[r2SCAN] CaAl2C2 in P-3m1, trigonal: vibrational Helmholtz free energy at 50 K = 76 meV/atom, vibrational Helmholtz free energy at 100 K = 76 meV/atom, vibrational Helmholtz free energy at 200 K = 71 meV/atom, vibrational Helmholtz free energy at 298 K = 59 meV/atom, vibrational Helmholtz free energy at 600 K = -11 meV/atom, vibrational Helmholtz free energy at 1000 K = -158 meV/atom
[r2SCAN] MgZn4Se5 in P3m1, trigonal: vibrational Helmholtz free energy at 50 K = 29 meV/atom, vibrational Helmholtz free energy at 100 K = 24 meV/atom, vibrational Helmholtz free energy at 200 K = 3 meV/atom, vibrational Helmholtz free energy at 298 K = -28 meV/atom, vibrational Helmholtz free energy at 600 K = -169 meV/atom, vibrational Helmholtz free energy at 1000 K = -415 meV/atom
[r2SCAN] Ca3WO6 in P21/c, monoclinic: vibrational Helmholtz free energy at 50 K = 63 meV/atom, vibrational Helmholtz free energy at 100 K = 61 meV/atom, vibrational Helmholtz free energy at 200 K = 51 meV/atom, vibrational Helmholtz free energy at 298 K = 34 meV/atom, vibrational Helmholtz free energy at 600 K = -56 meV/atom, vibrational Helmholtz free energy at 1000 K = -231 meV/atom
[r2SCAN] BiAuO3 in Pbcm: vibrational Helmholtz free energy at 50 K = 53 meV/atom, vibrational Helmholtz free energy at 100 K = 50 meV/atom, vibrational Helmholtz free energy at 200 K = 35 meV/atom, vibrational Helmholtz free energy at 298 K = 11 meV/atom, vibrational Helmholtz free energy at 600 K = -99 meV/atom, vibrational Helmholtz free energy at 1000 K = -302 meV/atom
[r2SCAN] Mn2VS4 in P-1, triclinic: vibrational Helmholtz free energy at 50 K = 41 meV/atom, vibrational Helmholtz free energy at 100 K = 39 meV/atom, vibrational Helmholtz free energy at 200 K = 25 meV/atom, vibrational Helmholtz free energy at 298 K = 2 meV/atom, vibrational Helmholtz free energy at 600 K = -112 meV/atom, vibrational Helmholtz free energy at 1000 K = -320 meV/atom
[r2SCAN+rVV10] Bi2Se3 in P21/m, monoclinic: vibrational Helmholtz free energy at 50 K = 17 meV/atom, vibrational Helmholtz free energy at 100 K = 9 meV/atom, vibrational Helmholtz free energy at 200 K = -22 meV/atom, vibrational Helmholtz free energy at 298 K = -64 meV/atom, vibrational Helmholtz free energy at 600 K = -239 meV/atom, vibrational Helmholtz free energy at 1000 K = -532 meV/atom
[r2SCAN] Rb3TlIn2O6 in C2/m, monoclinic: vibrational Helmholtz free energy at 50 K = 44 meV/atom, vibrational Helmholtz free energy at 100 K = 41 meV/atom, vibrational Helmholtz free energy at 200 K = 26 meV/atom, vibrational Helmholtz free energy at 298 K = 1 meV/atom, vibrational Helmholtz free energy at 600 K = -114 meV/atom, vibrational Helmholtz free energy at 1000 K = -325 meV/atom
[r2SCAN] ZnGa2SiAs4 in I-42m, tetragonal: vibrational Helmholtz free energy at 50 K = 36 meV/atom, vibrational Helmholtz free energy at 100 K = 33 meV/atom, vibrational Helmholtz free energy at 200 K = 16 meV/atom, vibrational Helmholtz free energy at 298 K = -11 meV/atom, vibrational Helmholtz free energy at 600 K = -136 meV/atom, vibrational Helmholtz free energy at 1000 K = -361 meV/atom
[r2SCAN] orthorhombic Lu2W3O12: vibrational Helmholtz free energy at 50 K = 67 meV/atom, vibrational Helmholtz free energy at 100 K = 64 meV/atom, vibrational Helmholtz free energy at 200 K = 49 meV/atom, vibrational Helmholtz free energy at 298 K = 26 meV/atom, vibrational Helmholtz free energy at 600 K = -79 meV/atom, vibrational Helmholtz free energy at 1000 K = -273 meV/atom
[r2SCAN+rVV10] MgHgSn2As4 in I-4, tetragonal: vibrational Helmholtz free energy at 50 K = 27 meV/atom, vibrational Helmholtz free energy at 100 K = 21 meV/atom, vibrational Helmholtz free energy at 200 K = -3 meV/atom, vibrational Helmholtz free energy at 298 K = -38 meV/atom, vibrational Helmholtz free energy at 600 K = -188 meV/atom, vibrational Helmholtz free energy at 1000 K = -446 meV/atom
[r2SCAN+rVV10] BiCdO2Cl in P21/m: vibrational Helmholtz free energy at 50 K = 43 meV/atom, vibrational Helmholtz free energy at 100 K = 39 meV/atom, vibrational Helmholtz free energy at 200 K = 21 meV/atom, vibrational Helmholtz free energy at 298 K = -6 meV/atom, vibrational Helmholtz free energy at 600 K = -130 meV/atom, vibrational Helmholtz free energy at 1000 K = -351 meV/atom
[r2SCAN] La3AgGeS7 in P63, hexagonal: vibrational Helmholtz free energy at 50 K = 34 meV/atom, vibrational Helmholtz free energy at 100 K = 31 meV/atom, vibrational Helmholtz free energy at 200 K = 12 meV/atom, vibrational Helmholtz free energy at 298 K = -16 meV/atom, vibrational Helmholtz free energy at 600 K = -146 meV/atom, vibrational Helmholtz free energy at 1000 K = -377 meV/atom
[r2SCAN+rVV10] Mn(C4H4N2)2(SeCN)2 in C2/m, monoclinic: vibrational Helmholtz free energy at 50 K = 178 meV/atom, vibrational Helmholtz free energy at 100 K = 176 meV/atom, vibrational Helmholtz free energy at 200 K = 167 meV/atom, vibrational Helmholtz free energy at 298 K = 154 meV/atom, vibrational Helmholtz free energy at 600 K = 91 meV/atom, vibrational Helmholtz free energy at 1000 K = -33 meV/atom
[r2SCAN+rVV10] Ba2ZnSbP in P21/m: vibrational Helmholtz free energy at 50 K = 22 meV/atom, vibrational Helmholtz free energy at 100 K = 15 meV/atom, vibrational Helmholtz free energy at 200 K = -13 meV/atom, vibrational Helmholtz free energy at 298 K = -52 meV/atom, vibrational Helmholtz free energy at 600 K = -216 meV/atom, vibrational Helmholtz free energy at 1000 K = -493 meV/atom
[r2SCAN] Ca6CoN5 in P63/mcm, hexagonal: vibrational Helmholtz free energy at 50 K = 54 meV/atom, vibrational Helmholtz free energy at 100 K = 52 meV/atom, vibrational Helmholtz free energy at 200 K = 42 meV/atom, vibrational Helmholtz free energy at 298 K = 23 meV/atom, vibrational Helmholtz free energy at 600 K = -75 meV/atom, vibrational Helmholtz free energy at 1000 K = -261 meV/atom
[r2SCAN] Ag2Cr2SnS6 in C2/m: vibrational Helmholtz free energy at 50 K = 39 meV/atom, vibrational Helmholtz free energy at 100 K = 35 meV/atom, vibrational Helmholtz free energy at 200 K = 18 meV/atom, vibrational Helmholtz free energy at 298 K = -9 meV/atom, vibrational Helmholtz free energy at 600 K = -133 meV/atom, vibrational Helmholtz free energy at 1000 K = -355 meV/atom
[r2SCAN] half-Heusler NiZnSb: vibrational Helmholtz free energy at 50 K = 27 meV/atom, vibrational Helmholtz free energy at 100 K = 23 meV/atom, vibrational Helmholtz free energy at 200 K = 2 meV/atom, vibrational Helmholtz free energy at 298 K = -30 meV/atom, vibrational Helmholtz free energy at 600 K = -172 meV/atom, vibrational Helmholtz free energy at 1000 K = -419 meV/atom
[r2SCAN+U] MgNiMn3O8 in R-3m, rhombohedral: vibrational Helmholtz free energy at 50 K = 78 meV/atom, vibrational Helmholtz free energy at 100 K = 78 meV/atom, vibrational Helmholtz free energy at 200 K = 73 meV/atom, vibrational Helmholtz free energy at 298 K = 61 meV/atom, vibrational Helmholtz free energy at 600 K = -7 meV/atom, vibrational Helmholtz free energy at 1000 K = -151 meV/atom
[r2SCAN] (H3O)2KAlF6 in Pa-3, cubic: vibrational Helmholtz free energy at 50 K = 151 meV/atom, vibrational Helmholtz free energy at 100 K = 150 meV/atom, vibrational Helmholtz free energy at 200 K = 142 meV/atom, vibrational Helmholtz free energy at 298 K = 128 meV/atom, vibrational Helmholtz free energy at 600 K = 60 meV/atom, vibrational Helmholtz free energy at 1000 K = -74 meV/atom
[r2SCAN] CaMg2Ti2O7 in Cmc21: vibrational Helmholtz free energy at 50 K = 69 meV/atom, vibrational Helmholtz free energy at 100 K = 68 meV/atom, vibrational Helmholtz free energy at 200 K = 62 meV/atom, vibrational Helmholtz free energy at 298 K = 48 meV/atom, vibrational Helmholtz free energy at 600 K = -30 meV/atom, vibrational Helmholtz free energy at 1000 K = -188 meV/atom
[r2SCAN] CaCo2P2 in I4/mmm: vibrational Helmholtz free energy at 50 K = 47 meV/atom, vibrational Helmholtz free energy at 100 K = 45 meV/atom, vibrational Helmholtz free energy at 200 K = 35 meV/atom, vibrational Helmholtz free energy at 298 K = 15 meV/atom, vibrational Helmholtz free energy at 600 K = -87 meV/atom, vibrational Helmholtz free energy at 1000 K = -279 meV/atom
[r2SCAN] PrIr2B2 in Fddd, orthorhombic: vibrational Helmholtz free energy at 50 K = 52 meV/atom, vibrational Helmholtz free energy at 100 K = 49 meV/atom, vibrational Helmholtz free energy at 200 K = 33 meV/atom, vibrational Helmholtz free energy at 298 K = 9 meV/atom, vibrational Helmholtz free energy at 600 K = -103 meV/atom, vibrational Helmholtz free energy at 1000 K = -309 meV/atom
[r2SCAN+rVV10] Rb3Sc2Cl9 in R-3c: vibrational Helmholtz free energy at 50 K = 26 meV/atom, vibrational Helmholtz free energy at 100 K = 20 meV/atom, vibrational Helmholtz free energy at 200 K = -5 meV/atom, vibrational Helmholtz free energy at 298 K = -41 meV/atom, vibrational Helmholtz free energy at 600 K = -195 meV/atom, vibrational Helmholtz free energy at 1000 K = -458 meV/atom
[r2SCAN] SnMoO4 in I41md, tetragonal: vibrational Helmholtz free energy at 50 K = 69 meV/atom, vibrational Helmholtz free energy at 100 K = 68 meV/atom, vibrational Helmholtz free energy at 200 K = 61 meV/atom, vibrational Helmholtz free energy at 298 K = 46 meV/atom, vibrational Helmholtz free energy at 600 K = -33 meV/atom, vibrational Helmholtz free energy at 1000 K = -194 meV/atom
[r2SCAN] Mg5MnSe6 in C2/m, monoclinic: vibrational Helmholtz free energy at 50 K = 29 meV/atom, vibrational Helmholtz free energy at 100 K = 26 meV/atom, vibrational Helmholtz free energy at 200 K = 7 meV/atom, vibrational Helmholtz free energy at 298 K = -23 meV/atom, vibrational Helmholtz free energy at 600 K = -159 meV/atom, vibrational Helmholtz free energy at 1000 K = -398 meV/atom
[r2SCAN+rVV10] NaMg2(SO3)2(OH)·H2O in P-1, triclinic: vibrational Helmholtz free energy at 50 K = 123 meV/atom, vibrational Helmholtz free energy at 100 K = 122 meV/atom, vibrational Helmholtz free energy at 200 K = 115 meV/atom, vibrational Helmholtz free energy at 298 K = 101 meV/atom, vibrational Helmholtz free energy at 600 K = 31 meV/atom, vibrational Helmholtz free energy at 1000 K = -112 meV/atom
[r2SCAN+U] Sr4MoO6 in C2/c, monoclinic: vibrational Helmholtz free energy at 50 K = 50 meV/atom, vibrational Helmholtz free energy at 100 K = 48 meV/atom, vibrational Helmholtz free energy at 200 K = 35 meV/atom, vibrational Helmholtz free energy at 298 K = 14 meV/atom, vibrational Helmholtz free energy at 600 K = -91 meV/atom, vibrational Helmholtz free energy at 1000 K = -287 meV/atom
[r2SCAN+rVV10] GaCr3VTe8 in R3m, rhombohedral: vibrational Helmholtz free energy at 50 K = 24 meV/atom, vibrational Helmholtz free energy at 100 K = 19 meV/atom, vibrational Helmholtz free energy at 200 K = -5 meV/atom, vibrational Helmholtz free energy at 298 K = -41 meV/atom, vibrational Helmholtz free energy at 600 K = -193 meV/atom, vibrational Helmholtz free energy at 1000 K = -454 meV/atom
[r2SCAN] SrZnZr2N4 in Cmcm, orthorhombic: vibrational Helmholtz free energy at 50 K = 60 meV/atom, vibrational Helmholtz free energy at 100 K = 58 meV/atom, vibrational Helmholtz free energy at 200 K = 48 meV/atom, vibrational Helmholtz free energy at 298 K = 29 meV/atom, vibrational Helmholtz free energy at 600 K = -64 meV/atom, vibrational Helmholtz free energy at 1000 K = -245 meV/atom
[r2SCAN] monoclinic HfMo2O8 in C2/c, monoclinic: vibrational Helmholtz free energy at 50 K = 75 meV/atom, vibrational Helmholtz free energy at 100 K = 73 meV/atom, vibrational Helmholtz free energy at 200 K = 64 meV/atom, vibrational Helmholtz free energy at 298 K = 47 meV/atom, vibrational Helmholtz free energy at 600 K = -37 meV/atom, vibrational Helmholtz free energy at 1000 K = -203 meV/atom
[r2SCAN] ilmenite-type NaMgCl3: vibrational Helmholtz free energy at 50 K = 32 meV/atom, vibrational Helmholtz free energy at 100 K = 28 meV/atom, vibrational Helmholtz free energy at 200 K = 10 meV/atom, vibrational Helmholtz free energy at 298 K = -19 meV/atom, vibrational Helmholtz free energy at 600 K = -150 meV/atom, vibrational Helmholtz free energy at 1000 K = -384 meV/atom
[r2SCAN] Ag2BeSnS4 in I-42m, tetragonal: vibrational Helmholtz free energy at 50 K = 39 meV/atom, vibrational Helmholtz free energy at 100 K = 34 meV/atom, vibrational Helmholtz free energy at 200 K = 14 meV/atom, vibrational Helmholtz free energy at 298 K = -15 meV/atom, vibrational Helmholtz free energy at 600 K = -147 meV/atom, vibrational Helmholtz free energy at 1000 K = -380 meV/atom